DFT results

Compound	Space group	System	Functional	Electronic specific-heat coefficient γ [mJ/(mol K²)]	experiment
(11-20) Ta3VN4 surface	P-6m2, hexagonal	5.8 Å thick film	PBEsol+DMFT	20.280	-
(110) RuAl8 surface	I4/mmm, tetragonal	11.9 Å thick film	PBEsol+DMFT	11.646	-
Ni3Cu	Imm2, orthorhombic	-	PBEsol+DMFT	63.64	-
LaNi2GeN	Cmcm, orthorhombic	-	PBEsol+DMFT	6.200	-
HfZr2TiN4	Pmmm, orthorhombic	-	PBEsol+DMFT	7.568	-
Rh8Ni	I4/mmm, tetragonal	external pressure of 4 GPa	PBEsol+DMFT	40.698	-
NiCu3Ru5	Imm2	-	PBEsol+DMFT	27.063	-
(100) Zr2Ni2Sn surface	P4_2/mnm, tetragonal	7.0 Å thick film	PBEsol+DMFT	14.135	-
In2CoNiSb2	R3m	-	PBEsol+DMFT	5.886	-
Sr2CuO2Se	P4/mmm, tetragonal	-	PBEsol+DMFT	5.208	-
IrCo6Pt	P-6m2	-	PBEsol+DMFT	107.20	-
Rh5Co	P-3m1, trigonal	biaxial ε_∥ = -0.5%, (0001) plane	PBEsol+DMFT	35.208	-
HfMoSi2C4	P3m1, trigonal	-	PBEsol+DMFT	6.736	-
Y2VRh3	R-3m	-	PBEsol+DMFT	10.506	-
TaPdAg	I4mm, tetragonal	-	PBEsol+DMFT	2.106	-
MgHfNi4	F-43m	-	PBEsol+DMFT	12.540	-
3R-NbSe2	R3m, rhombohedral	biaxial ε_∥ = -1%, (0001) plane	PBEsol+DMFT	7.683	unstrained NbSe2 (P63/mmc): Sommerfeld coefficient 20.49 mJ/(mol K²)
(10-11) AlB2-type TiB2 surface	P6/mmm, hexagonal	6.1 Å thick film	PBEsol+DMFT	2.667	-
Ti2Cu	I4/mmm	-	PBEsol+DMFT	3.939	-
NbRuIr2	P4/mmm, tetragonal	-	PBEsol+DMFT	7.100	-
VWMo2Si8	Cmm2, orthorhombic	-	PBEsol+DMFT	12.88	-
SrIrNi	Imma, orthorhombic	-	PBEsol+DMFT	7.533	-
Y4PdPtAl2	Pmm2, orthorhombic	(1,1) superlattice	PBEsol+DMFT	19.848	-
Nb2AuAl	I4/mmm, tetragonal	-	PBEsol+DMFT	7.968	-